At the DFT (r2SCAN) level, cubic BaAgAu4 (F-43m) shows a ratio of absorption cross-section to particle volume for a small sphere suspended in water at wavelengths of 400 to 700 nm of 26 μm²/μm³ and a ratio of absorption cross-section to particle volume for a small sphere suspended in water at wavelengths of 700 to 1350 nm of 4.9 μm²/μm³.
At the r2SCAN with HSE06's shift level, amorphous In84Sn9Zn7 oxide (remark: a learned potential made the glass) shows a refractive index at 633 nm of 2.161.
At the r2SCAN+U level, monoclinic AuAsO4 (C2/c) shows an enthalpy of formation of -0.91 eV/atom.
At the DFT (r2SCAN) level, Fe4Co3 (R3m) shows a ħω_p of 6.52 eV, an RMS Fermi velocity of 6.37 ×10⁵ m/s, a resistivity–mean free path product (ρλ) of 9.59 ×10⁻¹⁶ Ω m², a lowest plasma frequency ωp of 6.32 eV, a Drude plasma energy (maximum over directions) of 6.62 eV and a resistivity–mean free path product along the best axis of 9.01 ×10⁻¹⁶ Ω m².
At the r2SCAN+rVV10 with HSE06 band edges level, Te vacancy in rhombohedral Bi2Te3 (R-3m) (site 6c at 0 0 0.21) (remark: further charges may be stable) shows a (+2/0) CTL above the VBM of 0.45 eV and a (+2/0) CTL below the CBM of 0.40 eV.
At the hybrid DFT (HSE06) level, rhombohedral La2Se3 (R-3c) shows a calculated min. direct gap of 3.240 eV. Measurements on La2Se3 (I-43d) find a band gap of 2.3 eV.
According to r2SCAN+rVV10 shifted to the HSE06 gap, orthorhombic Ba3InP3 (Pnma) has a zero-frequency electronic refractive index of 2.92, an electronic dielectric constant of 8.51, a refractive index at 589 nm of 3.41, a birefringence in the long-wavelength limit of 0.082, a Δn at 589 nm of 0.183 and a direct absorption edge (α = 1 μm⁻¹) of 1.54 eV.
According to LAK, cubic NH4Cl (P-43m) has a C33 of 51.1 GPa, a C44 of 14.2 GPa and a C66 of 14.2 GPa.
At the DFT (r2SCAN) level, tetragonal AgBi2CuO2S2 (P-4m2) shows an enthalpy of formation of -0.70 eV/atom.
At the HSE06 + spin-orbit coupling level, Ge/In0.4375Ga0.5625As0.5P0.5 on Ge(110) shows a valence-band offset (Ge minus In0.4375Ga0.5625As0.5P0.5) of 0.645 eV, a calculated band gap Eg of Ge of 0.716 eV and a calculated band gap Eg of In0.4375Ga0.5625As0.5P0.5 of 1.38 eV.
According to optB88-vdW, rhombohedral ordered Hf0.75Zr0.25S2 (R-3m) (+3.6% strain applied along the [1-100] axis) has a directional harmonic mean hole mass ⟨1/mh*⟩⁻¹ of 0.364 m₀.
At the r2SCAN+rVV10 level, orthorhombic Rb2CrAs2 (Ibam) shows a mean Bader atomic volume of rubidium of 30.7 Å3, a mean Bader atomic volume of chromium of 13.7 Å3 and a mean Bader atomic volume of arsenic of 42.8 Å3.